Calculated properties

Task: estimate the HSE06 result for the (210) surface of cubic ordered Mg0.75Cd0.25Te in #215 (outermost layer Cd (out of MgCd), subsurface a half-occupied layer of Te, a half-occupied layer of Mg and 2 Te, from the bulk band edges).
Answer: surface ionization energy 6.0 eV